| formula | space group | method | result |
|---|---|---|---|
| Li2AgBrCl2 | Cmc21, #36 | r²SCAN | nearest neighbours (Li–Cl) 2.36 Å; nearest neighbours (Li–Br) 2.54 Å; nearest neighbours (Ag–Cl) 2.60 Å |
| CaEu2YbAs2O | Immm, #71 | r²SCAN | nearest neighbours (Ca–O) 2.28 Å; nearest neighbours (Yb–O) 2.29 Å; nearest neighbours (Eu–O) 2.73 Å; nearest neighbours (Yb–As) 3.09 Å |
| AgZn2Ga3 | Fddd | r²SCAN | nearest neighbours (Ag–Ga) 2.53 Å; nearest neighbours (Zn–Ga) 2.53 Å |
| MgTiNi2Sb2 | I-42d, #122 | r²SCAN | nearest neighbours (Ti–Ni) 2.52 Å; nearest neighbours (Ni–Sb) 2.54 Å; nearest neighbours (Mg–Ni) 2.65 Å |
| C9H18N4O2 | P-1 | r2SCAN+rVV10 | nearest neighbours (H–N) 1.01 Å; nearest neighbours (C–H) 1.09 Å; nearest neighbours (C–O) 1.23 Å |
| CaHo2S4 | Pnma, #62 | r²SCAN | nearest neighbours (Ho–S) 2.70 Å; nearest neighbours (Ca–S) 2.87 Å |
| Cr(SO4)F | P-1, #2 | r2SCAN+U | nearest neighbours (S–O) 1.47 Å; nearest neighbours (Cr–F) 1.91 Å |
| CuMgSi2O6 | C2/c, #15 | r2SCAN+U | nearest neighbours (Si–O) 1.58 Å; nearest neighbours (Cu–O) 1.93 Å; nearest neighbours (Mg–O) 1.96 Å |
| Dy2W3O12 | C2/c | r²SCAN | nearest neighbours (W–O) 1.75 Å; nearest neighbours (Dy–O) 2.30 Å |
| AgAsSe2 | P3m1, #156 | r2SCAN+rVV10 | nearest neighbours (As–Se) 2.34 Å; nearest neighbours (Ag–Se) 2.62 Å |
| CeYb(PO4)2 | C2, #5 | r2SCAN+U | nearest neighbours (P–O) 1.53 Å; nearest neighbours (Yb–O) 2.33 Å; nearest neighbours (Ce–O) 2.44 Å |
| Cs3RbMn2Br9 | P-3m1, #164 | r2SCAN+U+rVV10 | nearest neighbours (Mn–Br) 2.55 Å; nearest neighbours (Rb–Br) 3.25 Å; nearest neighbours (Cs–Br) 3.74 Å |
| NaNpW2O8 | I-4 | r²SCAN | nearest neighbours (W–O) 1.79 Å; nearest neighbours (Np–O) 2.45 Å; nearest neighbours (Na–O) 2.50 Å |
| RbBa2BiO | P4/mmm, #123 | r2SCAN+rVV10 | nearest neighbours (Ba–O) 2.71 Å; nearest neighbours (Rb–O) 2.72 Å; nearest neighbours (Rb–Bi) 3.84 Å |
| Ag2PbCl6 | C2/c, #15 | r2SCAN+rVV10 | nearest neighbours (Ag–Cl) 2.38 Å; nearest neighbours (Pb–Cl) 2.75 Å |
| Yb2AmTaO6 | P21/c, #14 | r²SCAN | nearest neighbours (Ta–O) 1.98 Å; nearest neighbours (Yb–O) 2.28 Å; nearest neighbours (Am–O) 2.32 Å |
| Sr2SiSe2S2 | P21/m | r2SCAN+rVV10 | nearest neighbours (Si–S) 2.12 Å; nearest neighbours (Si–Se) 2.26 Å; nearest neighbours (Sr–S) 2.93 Å |
| MgAs2Se4 | R-3m | r2SCAN+rVV10 | nearest neighbours (As–Se) 2.61 Å; nearest neighbours (Mg–Se) 2.70 Å |
| WPd3Pt12 | P4/mmm | r²SCAN | nearest neighbours (Pt–Pt) 2.73 Å; nearest neighbours (W–Pt) 2.73 Å; nearest neighbours (Pd–Pt) 2.77 Å |
| Ag2MnI4 | P-42m, #111 | r2SCAN+U+rVV10 | nearest neighbours (Mn–I) 2.77 Å; nearest neighbours (Ag–I) 2.83 Å |
| Fe2Pd3Pt | Cmcm, #63 | r²SCAN | nearest neighbours (Fe–Pd) 2.60 Å; nearest neighbours (Fe–Pt) 2.66 Å |
| W3Pt11 | Amm2 | r²SCAN | nearest neighbours (Pt–Pt) 2.71 Å; nearest neighbours (W–Pt) 2.72 Å |
| NiAsP | P213, #198 | r²SCAN | nearest neighbours (Ni–P) 2.28 Å; nearest neighbours (As–P) 2.31 Å |
| Th3PN6 | Cmc21 | r²SCAN | nearest neighbours (P–N) 1.65 Å; nearest neighbours (Th–N) 2.29 Å |